crystal  space group  case  method  result
Ca-Pd-Cu compound Ca3PdCu  #11  (010) slab, 4.2 Å thick layer  hybrid DFT (HSE06)  density of states within about 0.2 eV of the Fermi level 0.548 states/eV per atom
Hf2SiC  #194  fixed Hf2SiN cell  DFT (r2SCAN)  density of states within about 0.2 eV of the Fermi level 0.285 states/eV per atom
ordered Ge2.5Si1.5C  #160  -  DFT-PBEsol  density of states within about 0.2 eV of the Fermi level 0.136 states/eV per atom
La-Pt-Cu compound LaPtCu2  #160  -  WC  density of states within about 0.2 eV of the Fermi level 0.450 states/eV per atom; mean Fermi velocity 4.416 10⁵ m/s
calcium nickel carbide (Ca2NiC2)  #164  -  vdW-DF-C09  density of states within about 0.2 eV of the Fermi level 0.527 states/eV per atom
Ta-Ni compound Ta5Ni  #12  -  DFT (LDA)  density of states within about 0.2 eV of the Fermi level 0.915 states/eV per atom
Pt-Ni compound Pt2Ni3  #139  (110) slab, 7.6 Å thick layer  r2SCAN+rVV10  density of states within about 0.2 eV of the Fermi level 1.079 states/eV per atom; spin polarisation near the Fermi level -55.01 %; largest spin moment on one atom 1.035 μB
Pt-Cd compound PtCd3  #123  fixed PtAu3 cell  DFT (LDA)  density of states within about 0.2 eV of the Fermi level 0.306 states/eV per atom